| Formula | Space group | System | Method | Remark | Result |
|---|---|---|---|---|---|
| Ba2Bi2O2Te3 | C2/m | - | r²SCANh | - | calculated direct band gap 1.92 eV; calculated band gap including spin-orbit coupling 1.20 eV; ρ 6.66 g/cc; energy relative to competing phases -60 meV/atom |
| IrLa | Pnma, No. 62 | - | DFT (r2SCAN) | - | main component Vzz of the EFG tensor at La -8.25 ×10²¹ V/m²; ηQ(La) 0.05; magnitude of CQ(La) 41.1 MHz; highest-frequency La NQR line 8.80 MHz |
| Sn2FeBaF8 | P-1, No. 2 | - | r²SCAN+U | - | average Bader charge of Ba 1.71 e; average Bader charge of Fe 1.61 e; average Bader charge of Sn 1.60 e; average Bader charge of F -0.81 e |
| ordered In0.6Al0.4As0.2Sb0.8 | R3m, No. 160 | under 1.5 GPa pressure | DFT-PBEsol | without LO-TO splitting | top zone-centre optical mode 355 cm^-1 |
| TaZr2Ba3O9 | P-3m1, No. 164 | Y_Zr center, site fraction 1/4 | hybrid DFT (HSE06) | - | ΔE_sub -0.98 eV |
| Na2SrO2 | P-3m1 | - | RPA@r²SCAN | doubtful: it includes the strain energy of another functional's geometry | formation enthalpy -2.05 eV per atom |
| Rh4HfLa2Ge3 | P-4m2, No. 115 | - | r²SCAN+rVV10 | - | calculated E_gap 0.00 eV |
| PuNa2RbF6 | R3, No. 146 | - | DFT (r2SCAN) | - | abs(m_spin) on Pu (SOC) 4.21 μ_B; total spin magnetization with SOC 4.86 μB per formula unit |